DFT results

## intermetallic SrPdGa3 [Cmcm, no. 63]
DFT (r2SCAN) results
compression modulus: 75 GPa

## calcium gallium sulfide CaGa4S7 [Pmn2_1, no. 31]
DFT (r2SCAN) results
calcium electric field gradient (Vzz): -1.95 ×10²¹ V/m²
EFG asymmetry (Ca): 0.66
modulus of the calcium nuclear quadrupole coupling e²Qq/h: 1.93 MHz
highest ν_NQR(Ca): 0.394 MHz

## CsTbZnSe3 [Cmcm]
r²SCAN+rVV10 results
Cs a-axis RMS displacement at 298 K: 0.132 angstrom
rms vibrational amplitude of Cs in the b direction at 298 K: 0.128 angstrom
r.m.s. amplitude of thermal vibration of Cs along the c-axis at T = 298 K: 0.180 angstrom
Tb a-axis RMS displacement at 298 K: 0.088 angstrom
rms vibrational amplitude of Tb in the b direction at 298 K: 0.121 angstrom
r.m.s. amplitude of thermal vibration of Tb along the c-axis at T = 298 K: 0.091 angstrom

## amorphous Si15As6Se79
r²SCAN+rVV10 results
remark: a learned potential made the glass
material density: 3.81 g cm⁻³

## rubidium sodium uranium oxide Rb2NaU2O7 [Cmcm, no. 63]
r²SCAN+U results
occupation n_4p per Rb atom: 5.9
barycentre of the filled part of the Rb 4p band referenced to the valence band edge Ev: -10.51 eV
occupation n_6d per U atom: 1.7
barycentre of the filled part of the U 6d band referenced to the valence band edge Ev: -4.10 eV
occupation n_5f per U atom: 2.5
barycentre of the filled part of the U 5f band referenced to the valence band edge Ev: -2.32 eV

## Sc5As2S [Pnma, no. 62]
DFT (r2SCAN) results
net magnetic moment μ: 0.0 Bohr magnetons per atom

## SrGeOSe2 [P2_12_12_1, no. 19]
DFT (r2SCAN) results
remark: signs depend on the cell's orientation
electronic contribution to the electro-optic coefficient r63: 0.27 pm/V
electronic contribution to the electro-optic coefficient r41: 0.24 pm/V
electronic contribution to the electro-optic coefficient r52: 0.29 pm/V

## intermetallic CoAl12 [Im-3, no. 204]
hybrid DFT (HSE06) results
computed band gap Eg: 0.0 eV

## Ba2MnPt3Sn4 [P-4m2]
DFT (r2SCAN) results
mean Bader basin volume V_Bader of Ba: 25.8 Å³
mean Bader basin volume V_Bader of Mn: 17.0 Å³
mean Bader basin volume V_Bader of Pt: 27.8 Å³
mean Bader basin volume V_Bader of Sn: 23.5 Å³

## tetragonal spinel LiZnNbO4 [P4322]
PBE+D3 results
computed minimum direct band gap: 3.06 eV

## lanthanum gadolinium tungsten oxide La3GdW6O24 [P1, no. 1]
DFT (r2SCAN) results
D_calc: 6.82 g cm⁻³
E_compound − E_competing phases: 26 meV atom⁻¹
crystal binding energy relative to isolated atoms: 6.71 eV atom⁻¹

## TlRhF4 [C2/c]
DFT (r2SCAN) results
bulk/shear modulus ratio: 2.45
P-wave velocity VP: 3.24 km s⁻¹
transverse acoustic velocity: 1.67 km s⁻¹
average sound speed v_avg: 1.87 km s⁻¹
Debye temp.: 226 K
theoretical minimum κL: 0.61 W/mK

## rubidium scandium bromide Rb3Sc2Br9 [P6_3/mmc, no. 194]
r²SCAN+rVV10 results
energy above the convex hull: 0.0 meV atom⁻¹
crystal binding energy relative to isolated atoms: 3.75 eV atom⁻¹
D_calc: 3.88 g cm⁻³

## titanium niobium oxide TiNb2O6 [C2, no. 5]
r²SCAN+U results
relative change in magnetic moment per unit volumetric strain, (dM/M)/(dV/V): 4.30
bulk modulus under hydrostatic loading: 205 GPa

## intermetallic CaCuZn11 [C2/m, no. 12]
DFT (r2SCAN) results
unscreened free-carrier plasma energy ħω_p: 6.25 eV
minimum Drude plasma frequency over polarization directions: 5.72 eV
position of the lowest plasmon resonance: 11.84 eV
−ε1/ε2 at 633 nm: 0.57
solar energy absorption of an opaque layer: 24 %
daylight transmittance of a 10 nm film: 15 %

## barium zinc antimonide BaZnSb2 [I4/mmm, no. 139]
r²SCAN+rVV10 results
position of the reflectivity dip: 670 nm
reflectance at the dip: 27 %